We ran r2SCAN+rVV10 on LiTl3Pa2Se6 (C2/m) and found that its total magnetic moment per atom is 0.00 μB per atom.

When Rb2Li2CeSe4 (C2/m) is calculated with r2SCAN+rVV10, the Pugh ratio (K/G) is 1.75, the longitudinal speed of sound is 3.56 km/s, the transverse sound velocity is 2.03 km/s, the Debye velocity is 2.25 km/s, the Debye temperature is 222 K and the κ_min is 0.47 W/m-K.

We ran r²SCAN on PaIrSn (F-43m) and found that its volume per atom is 23.9 Å³ per atom.

We ran r2SCANh on HgZn15O16 (Cm) and found that its crystal density is 6.20 g/cm3 and its decomposition energy ΔEd (compound minus competing phases) is 20 meV/atom.